Computed values

| formula | symmetry | system | method | remark | result |
|---|---|---|---|---|---|
| Nb4RhPt3 | C2/m | - | r2SCAN meta-GGA | - | E$_{form}$ -0.67 eV/atom |
| Tl$_2$U$_3$NpO$_{12}$ | R$\bar{3}$m, No. 166 | - | r2SCAN meta-GGA | - | abs(m$_{spin}$) on Np (SOC) 2.39 Bohr magnetons; net spin moment with SOC 2.82 μB per formula unit |
| amorphous In2O3 | - | Al on In's site | HSE06 hybrid DFT | this method failed its lab check; a learned potential made the glass | site-to-site standard deviation of the ε(+1/0) transition level relative to the valence band maximum 0.24 eV |
| Sr2GaSbO6 | I4/m | interstitial H | r2SCAN with HSE06 band edges | - | (0/+) charge transition level above the VBM 3.22 eV; (0/+) charge transition level below the CBM 0.01 eV |
| Fe$_5$Ga$_2$Si | I4/mmm, No. 139 | +1.5% biaxial strain in the (001) plane, other dimensions held | r2SCAN meta-GGA | - | magnetization M 1.30 μB per atom |
| LaCd$_3$Al$_2$ | P6/mmm, No. 191 | - | GAM | - | lowest optical phonon frequency at Γ (imaginary shown as negative) 12.53 cm-1 |
| AgAsO3 | R-3 | holes | HSE06 + spin-orbit coupling | - | Seebeck coefficient α for a doping density of 1e+18/cm³ at 300 K 732 μV K⁻¹; Seebeck coefficient α for a doping density of 1e+19/cm³ at 300 K 533 μV K⁻¹; Seebeck coefficient α for a doping density of 1e+20/cm³ at 300 K 336 μV K⁻¹; Seebeck coefficient α for a doping density of 1e+21/cm³ at 300 K 145 μV K⁻¹ |
| MgRu$_2$O$_6$ | P4$_2$/mnm, No. 136 | at 600 K | r2SCAN meta-GGA | - | median mean free path of heat carriers 29 nm; thermal-conductivity-weighted median phonon group velocity 3.9 km s⁻¹; median τ of heat-carrying phonons 7.1 ps |
| Pd(111) bonded to zircon-structured ZrSiO$_4$(100) | - | - | r2SCAN+rVV10 | - | equilibrium interface separation d$_{eq}$ 1.93 angstrom |
| ordered ScP$_{0.5}$As$_{0.5}$ | R$\bar{3}$m, No. 166 | - | HSE06 hybrid DFT | - | calculated VBM–CBM gap 0.00 eV |
| CoNi$_3$Si$_8$ | Pm$\bar{3}$m, No. 221 | -2.25% uniaxial strain along [110] | GFN1-xTB (tight binding) | - | mean atomic volume 14.5 Å³ per atom |
| Sr$_7$Y$_6$SeF$_{30}$ | R$\bar{3}$, No. 148 | - | r2SCAN meta-GGA | - | principal component of the electric field gradient at the yttrium site 5.05 ×10²¹ V/m²; asymmetry parameter of the electric field gradient at Y 0.30; principal component of the electric field gradient at the selenium site 2.81 ×10²¹ V/m²; asymmetry parameter of the electric field gradient at Se 0.00 |
| TlFe(CO$_3$)$_2$ | R$\bar{3}$, No. 148 | - | r2SCAN+U | - | Bader volume averaged over Tl sites 30.1 Å3; Bader volume averaged over Fe sites 7.6 Å3; Bader volume averaged over C sites 3.2 Å3; Bader volume averaged over O sites 14.2 Å3 |
| Cd(0001) on Mo-ended SrMoO3(001) (cubic perovskite structure) | - | - | r2SCAN+rVV10 | - | W$_{sep}$ 1.10 J m-2; work of adhesion (lesser of the work of separation and twice the metal surface energy) 0.92 J m-2; Young–Dupré contact angle 0 degrees; equilibrium interface separation d$_{eq}$ 2.71 angstrom |
| Sc$_5$As$_4$Te | Immm, No. 71 | - | r2SCAN meta-GGA | - | mean Sc on-site force constant 108 N/m; mean As on-site force constant 133 N/m; mean Te on-site force constant 136 N/m |
| Sr$_3$P$_3$N$_7$ | P2/c, No. 13 | free holes | r2SCAN + spin-orbit coupling | - | Seebeck coefficient α for a doping density of 1e+18/cm³ at 900 K 756 μV K⁻¹; Seebeck coefficient α for a doping density of 1e+19/cm³ at 900 K 558 μV K⁻¹; Seebeck coefficient α for a doping density of 1e+20/cm³ at 900 K 359 μV K⁻¹; Seebeck coefficient α for a doping density of 1e+21/cm³ at 900 K 162 μV K⁻¹ |